First-principles data

## C8H13ClN4O3 (C2)
r2SCAN+rVV10 results
conventional cell volume (Z = 4): 1032 Å³